First-principles data

- Ca2NiSn6 (Amm2): r2SCAN real relative permittivity (n² − k²) at 633 nm -2.1, imaginary part of the dielectric constant at a wavelength of 633 nm 19
- Zr2TaFe6 (P-3m1): r²SCAN+DMFT at 600 K with a fixed double counting minimum of the magnetic-ion character at the VBM and at the CBM (DMFT, 0 if gapless or if the gap is set by a wide band) 0.00 %
- MgIn3 (P4/mmm): r2SCAN elastic tensor component C11 58.8 GPa, elastic tensor component C12 33.4 GPa, elastic tensor component C13 38.4 GPa, elastic tensor component C33 50.1 GPa, elastic tensor component C44 5.4 GPa, elastic tensor component C66 9.9 GPa
- Mn2CrGeSe6 (R3): r2SCAN total magnetic moment per atom 1.03 μB per atom
- SnGeS2Se2 (Cm): PET-MAD-S 1.6+D3(BJ) (machine-learned potential) incompressibility 39 GPa
- Rb2CdPb (Cmcm): HSE06 computed bandgap energy 0.38 eV
- Ca3Zn(041) (Cmcm): r2SCAN surface formation energy 0.53 J/m2
- Ta3TeI7 (P63mc): rVV10 computed bandgap energy 0.48 eV
- amorphous Si40K27Al20Ge13 oxide: r²SCAN+rVV10 (remark: a learned potential made the glass) dens. 2.552 g/cc, E-modulus 49.905 GPa, ⟨CN_cation⟩ 4.795, mean bond length ⟨d⟩ 2.157 Å, ΔEf -2.738 eV atom⁻¹
- Sc2TiVO6 (R3): r²SCAN+U hole effective mass in the ab plane 7.6 m₀, c-axis hole mass mh,c 4.2 m₀
- BaLaMg2Ru (P4/mmm): r2SCAN interband contribution to ε2 at 3 eV 9.7, interband contribution to ε2 at 5 eV 5.1
- BaMgPtAg (R3m): r2SCAN incompressibility 48 GPa
- CsPbVI6 (P1): r²SCAN+U+rVV10 shifted to the HSE06 gap refractive index n (λ → ∞) 2.27, electronic contribution to the dielectric constant 5.16, 589 nm refractive index 2.31, optical anisotropy Δn in the long-wavelength limit 0.127, birefringence at 589 nm 0.330, optical absorption edge at 1 μm⁻¹ (direct transitions only) 1.81 eV
- α-silver gallium oxide (R-3m): r2SCAN Ag-projected mean phonon frequency 126 cm^-1, Ga-projected mean phonon frequency 234 cm^-1, O-projected mean phonon frequency 470 cm^-1
- RaFe2(PO4)2 (P-1): r²SCAN+U effective mass of electrons along the crystallographic b axis 4.7 m₀
- Cs2MgI2Cl2 (I4/mmm), -1.5% strain applied along the [100] axis: r²SCAN+D3(BJ)-ATM wavenumber of the lowest-lying optical phonon at the Brillouin zone centre (negative if imaginary) 37.11 cm^-1, one-third of the trace of the high-frequency dielectric tensor 3.042, zero-frequency electronic refractive index (directional average) 1.744
- BaSn3O4 (P-62c): HSE06 formation energy from the elements -1.69 eV atom⁻¹
- Nb7Ru6B8 (Pm): r2SCAN (remark: the magnetic order is undecided) highest magnetic moment on any atom 0.25 μ_B, magnetic polarization J 0.02 T, absolute spin polarisation at the Fermi level 0.00 %, min(E_non-FM) − EFM 0.0 meV per magnetic atom
- MgAgInSn (P3m1): r²SCAN+SOC DOS within ~0.2 eV of EF 0.265 states/eV per atom, average Fermi velocity 9.647 10⁵ m/s
- Fe2IrZn (P4/mmm): WC DOS within ~0.2 eV of EF 0.661 states/eV per atom, average Fermi velocity 3.916 10⁵ m/s, spin polarization near EF -20.41 %, largest local magnetic moment (spin contribution) 2.728 μ_B
- PdCo3GeSi3 (R3), under 5 GPa: PET-OMAD-S (machine-learned potential) volume per atom 11.4 A^3/atom
- Ni4SiB (Pnma): r2SCAN electronic DOS at the Fermi energy 0.49 per eV per atom
- NaGe2O2(AsO4) (C2/c): r2SCAN CBM effective mass 1.10 m₀
- Pd2InCu3 (P4/mmm): r²SCAN+SOC DOS within ~0.2 eV of EF 0.298 states/eV per atom